First-principles data

When BeB2S4 (space group I-4) (temperature: 300) is calculated with DFT-r2SCAN, the lattice thermal conductivity in its best direction at 300 K by the Boltzmann equation in r2SCAN is 67.10 W/(m K), the mean lattice thermal conductivity with one isotope of each element at 300 K by the Boltzmann equation in r2SCAN is 58.67 W/(m K), the share of the heat-carrying phonons' scattering that is by four-phonon collisions at 300 K by the Boltzmann equation in r2SCAN is 2.1 %, the free path beyond which half of the heat is carried at 300 K by the Boltzmann equation in r2SCAN is 151.3 nm, the lattice thermal conductivity along a at 300 K by the Boltzmann equation in r2SCAN is 50.70 W/(m K) and the lattice thermal conductivity along b at 300 K by the Boltzmann equation in r2SCAN is 50.70 W/(m K).

When amorphous silicon lithium oxide (Si0.9Li0.1O1.85) is calculated with r2SCAN+rVV10 (remark: a learned potential made the glass), the harmonic heat capacity (100 K) is 0.272 J/(g K), the harmonic heat capacity (150 K) is 0.428 J/(g K), the harmonic heat capacity (200 K) is 0.560 J/(g K), the harmonic heat capacity (250 K) is 0.671 J/(g K), the harmonic heat capacity (300 K) is 0.764 J/(g K) and the harmonic heat capacity (400 K) is 0.907 J/(g K).

We ran DFT-r2SCAN on Zr4CuGa3 (space group Pmm2) and found that its field gradient Vzz (Cu) is 1.96 ×10²¹ V/m², its field gradient's asymmetry (Cu) is 0.88, its quadrupole coupling size (Cu) is 10.4 MHz and its highest NQR line (Cu) is 5.83 MHz.

When the (100) surface of Lu3Al5O12 (space group Ia-3d) (ending in half a plane of LuAl over 2 O, from the bulk band edges) is calculated with DFT-HSE06, the surface electron affinity is 1.16 eV.

We ran DFT-r2SCAN on a (110)-oriented surface of cubic double perovskite Ba2MgReO6 (2 O termination above Ba2MgReO2) and found that its outer atoms move out from slab middle (O) is -0.13 Å.

We ran DFT-r2SCAN on Sc3Co3Ga8 (space group Immm) and found that its nearest neighbours (Co–Ga) is 2.46 Å, its nearest neighbours (Ga–Ga) is 2.48 Å, its nearest neighbours (Co–Co) is 2.54 Å, its nearest neighbours (Sc–Co) is 2.74 Å and its nearest neighbours (Sc–Ga) is 2.89 Å.

We ran DFT-r2SCAN on amorphous Sr52Si36Y12 oxide (remark: a learned potential made the glass) and found that its formation energy is -3.248 eV/atom.

We ran r2SCAN+rVV10 on K2AuSb (space group Cmcm) and found that its electrons per atom (filled shells, K 3p) is 6.0, its band centre from the valence band top (filled shells, K 3p) is -14.73 eV, its electrons per atom (filled shells, Au 5d) is 9.8, its band centre from the valence band top (filled shells, Au 5d) is -3.69 eV, its electrons per atom (filled shells, Sb 5s) is 1.7 and its band centre from the valence band top (filled shells, Sb 5s) is -8.51 eV.

When C13H10CrO5 (space group P-1) is calculated with r2SCAN+rVV10, the energy above hull is 311 meV/atom, the cohesive energy is 5.21 eV/atom and the density is 1.72 g/cm³.

We ran DFT-r2SCAN on YNiIrGe2 (space group I-4m2) and found that its field gradient Vzz (Y) is -2.32 ×10²¹ V/m², its field gradient's asymmetry (Y) is 0.00, its field gradient Vzz (Ni) is -2.33 ×10²¹ V/m², its field gradient's asymmetry (Ni) is 0.00, its quadrupole coupling size (Ni) is 9.13 MHz and its highest NQR line (Ni) is 4.56 MHz.

We ran r2SCAN with HSE06 band edges on Ir on Zr's site in ZrO2 (space group P42/nmc) (remark: further charges may be stable) and found that its unpaired electrons (charge +2) is 3, its unpaired electrons (charge +1) is 0.00, its unpaired electrons (charge 0) is 1, its unpaired electrons (charge -1) is 0.00 and its unpaired electrons (charge -3) is 0.00.

When BaTe2 (space group Pnma) is calculated with r2SCAN+rVV10 shifted to the HSE06 gap, the theoretical onset above band gap is 0.18 eV, the onset of direct absorption at 10 per μm is 1.25 eV, the direct absorption at 589 nm is 59 per μm and the efficiency of an ideal solar cell 0.5 μm thick by direct absorption is 25.1 %.

We ran r2SCAN+rVV10 on the trigonal SiO2 (10-10)/palmierite-type Sr3V2O8 (0001) interface and found that its shortest distance across is 1.67 Å and its interface dipole is 4.90 eV.

We ran HSE06+D3(BJ) on orthorhombic SiS2 (space group Ibam) and found that its theoretical band gap is 3.87 eV.

We ran DFT-r2SCAN on LaW2Ge2C (space group P4/mmm) and found that its absorption of a small sphere in water (400 to 700 nm) is 12 μm²/μm³ and its absorption of a small sphere in water (700 to 1350 nm) is 5.2 μm²/μm³.

We ran r2SCAN+rVV10 on Hf5ZrMnZn5 (space group Imm2) (remark: doubtful: it includes the strain energy of another functional's geometry) and found that its energy of mixing from Zr6MnZn5 and Hf6MnZn5 in the Immm structure is 2.863 meV/atom.

We ran r2SCAN+U on Bi2NiO6 (space group P321) (remark: the magnetic order is undecided) and found that its largest atomic moment is 1.65 μB, its magnetisation is 0.21 T, its size of the spin polarisation at Fermi level is 87 % and its lead of parallel spins over the best other order is 1 meV per magnetic atom.

When Pbcn CaB2O4(101) on P4/nbm BaAl2Te4(100) is calculated with r2SCAN+rVV10, the work of separation is 0.336 J/m², the shortest distance across is 2.67 Å and the interface dipole is -1.10 eV.

When Ca2RhGa (space group P21/m) is calculated with DFT-r2SCAN, the resistivity times mean free path along worst axis is 45.3 ×10⁻¹⁶ Ω m².

When Y2Ge2O7 (space group P-1) is calculated with r2SCAN shifted to the HSE06 gap, the refractive index at 589 nm (at 31° from c) is 1.85, the refractive index at 589 nm (at 25° from a) is 1.86 and the refractive index at 589 nm (at 41° from b) is 1.87.

When CaMo6Te6 (space group P-6) is calculated with r2SCAN+rVV10, the permittivity at 633 nm (ε1) is 16 and the permittivity at 633 nm (ε2) is 13.

We ran HSE06 + SOC on Pt9Cu3B5 (space group P-62m) and found that its undoped conductivity over relaxation time (a, 300 K) is 74 ×10¹⁸ per Ω m s, its undoped conductivity over relaxation time (a, 600 K) is 74 ×10¹⁸ per Ω m s, its undoped conductivity over relaxation time (a, 900 K) is 75 ×10¹⁸ per Ω m s, its undoped conductivity over relaxation time (c, 300 K) is 490 ×10¹⁸ per Ω m s, its undoped conductivity over relaxation time (c, 600 K) is 500 ×10¹⁸ per Ω m s and its undoped conductivity over relaxation time (c, 900 K) is 500 ×10¹⁸ per Ω m s.

When Ba3Sb2S7 (space group C2/c) is calculated with r2SCAN+rVV10, the elastic constant (C46) is 0.8 GPa.

We ran PET-OMat-S (machine-learned potential) on a (11-20)-oriented surface of Mn3Co3Si2 (space group R3m) (9.8 Å thick layer) and found that its surface energy is 2.16 J/m².

We ran DFT-r2SCAN on CsSb(PO4)2 (space group P-3) (at 300 kelvin) and found that its frequency below which heat is carried in 100 nm grains (50%) is 79 cm-1 and its frequency below which heat is carried in 100 nm grains (90%) is 273 cm-1.

When ScHfTe4 (space group P2/m) is calculated with rVV10, the formation energy is -0.85 eV per atom.

When Y3NiAl3Ge2 (space group P-62m) is calculated with DFT-r2SCAN, the shear modulus is 62.3 GPa, the Young's modulus is 153 GPa, the Poisson ratio is 0.23, the density is 5.28 g/cm³, the hydrostatic bulk modulus is 92.0 GPa and the universal anisotropy index is 0.68.

We ran r2SCAN+U on Cu2Nb4O11 (space group Cc) and found that its volume is 12.3 Å³ per atom.

When TlPbGaF6 (space group P3) is calculated with DFT (LDA) (remark: doubtful: it includes the strain energy of another functional's geometry), the formation energy is -2.49 eV per atom.

When GaAlCr2O6 (space group R3) is calculated with r2SCAN+U, the rms displacement at 298 K (Ga, c) is 0.060 Å, the rms displacement at 298 K (Ga, perpendicular to c) is 0.056 Å, the rms displacement at 298 K (Al, c) is 0.059 Å, the rms displacement at 298 K (Al, perpendicular to c) is 0.056 Å, the rms displacement at 298 K (Cr, c) is 0.052 Å and the rms displacement at 298 K (Cr, perpendicular to c) is 0.050 Å.

When V_{Te} in Zn2TeSe (space group Cm) (2a site at (0.68, 0, 0.54)) is calculated with r2SCAN+rVV10 with HSE06 band edges (remark: further charges may be stable), the transition level above valence band (+2/0) is 0.90 eV, the transition level below conduction band (+2/0) is 1.21 eV, the transition level above valence band (0/-2) is 1.62 eV and the transition level below conduction band (0/-2) is 0.48 eV.

When Nb5Co4P4 (space group I4/m) is calculated with DFT-r2SCAN, the resistivity times mean free path along worst axis is 28.4 ×10⁻¹⁶ Ω m² and the spin polarisation of current is 0.0 %.